{"formula": "MgCoGa", "sg": "Imma, no. 74", "xc": "r²SCAN+SOC", "orbital magnetic moment of cobalt with spins along the b axis [μ_B]": 0.071, "Co orbital magnetic moment (spin quantization axis along c) [μ_B]": 0.065}
{"formula": "tristrontium dibismuthide", "sg": "R-3, no. 148", "case": "electrons in the conduction band", "xc": "r²SCAN+SOC", "remark": "The undoped crystal's own electrons and holes change the coefficient by 10 μV/K or more up to 10¹⁸ per cm³ at 300 K, up to 10¹⁹ at 600 K and up to 10²⁰ at 900 K, and the second set's often at heavier doping and lower temperature too. Those values, of which some even have their sign reversed, hang on the gap, and on giving electrons and holes the same relaxation time. r2SCAN usually makes a gap too narrow. HSE06 gives these bands a gap of 0.25 eV", "maximum PF/τ at 300 K with a Seebeck coefficient of at least 100 μV/K in magnitude [×10¹⁰ W/(m K² s)]": 2.2}
{"formula": "RbEuMnO3", "sg": "Cmcm, no. 63", "xc": "r²SCAN+U shifted to the HSE06 gap", "n_a(589 nm)": 0.23, "refractive index n along [010] at λ = 589 nm": 1.59, "n (E ∥ c, λ = 589 nm)": 0.13}
{"formula": "La2Au2CuPt3", "sg": "Cm", "case": "-1.2% biaxial strain in the (001) plane", "xc": "GGA-PBEsol", "remark": "doubtful", "density of states within about 0.2 eV of the Fermi energy [states/eV per atom]": 0.365}
{"formula": "aluminum nitride", "case": "nearest-neighbor C_N–V_Al pair", "xc": "HSE06", "remark": "C_N–v_Al can rearrange into a lower defect", "spin magnetic moment in the -2 charge state [μ_B]": 0, "spin magnetic moment in the -3 charge state [μ_B]": 1}
{"formula": "monoclinic gallium oxide", "case": "nearest-neighbor C_O–Li_i pair", "xc": "HSE06", "remark": "shallow levels aren't counted", "most negative thermodynamically stable charge state [e]": -1}
{"formula": "Ba3Au4Sb4", "sg": "C2/m, no. 12", "xc": "r²SCAN+rVV10", "barium 5d density of states at the Fermi energy per eV per barium atom": 0.30, "gold 5d density of states at the Fermi energy per eV per gold atom": 0.035, "antimony 5s density of states at the Fermi energy per eV per antimony atom": 0.020, "antimony 5p density of states at the Fermi energy per eV per antimony atom": 0.11}
{"formula": "Ba6SbSe4", "sg": "Cmcm, no. 63", "case": "121Sb Mössbauer spectrum", "xc": "r²SCAN+rVV10", "Sb isomer shift δ (vs. InSb) [mm/s]": 1.00, "Sb Mössbauer quadrupole coupling constant e²qQ [mm/s]": 5.51, "electric field gradient V_zz at Sb [×10²¹ V/m²]": -12.6, "asymmetry parameter of the electric field gradient at Sb": 0.65}